Calculated properties

[r2SCAN+rVV10] Ba2OSe (P4/nmm): hull distance = 29 meV atom⁻¹, cohesive energy per atom = 5.08 eV/atom, density ρ = 5.28 g/cc
[r2SCAN+rVV10] BaBiFMg (P4/nmm): hull distance = 0.0 meV atom⁻¹, cohesive energy per atom = 3.99 eV/atom, density ρ = 6.12 g/cc, DFT+SOC formation energy = -2.105 eV/atom
[r2SCAN+rVV10] C8H12I2N4Se2 (P-1): hull distance = 210 meV atom⁻¹, cohesive energy per atom = 4.27 eV/atom, density ρ = 2.58 g/cc, DFT+SOC formation energy = -0.080 eV/atom
[r²SCAN] MgNb2Rh3Sb3 (Cc): hull distance = 0.0 meV atom⁻¹, cohesive energy per atom = 4.99 eV/atom, density ρ = 8.28 g/cc, DFT+SOC formation energy = -0.705 eV/atom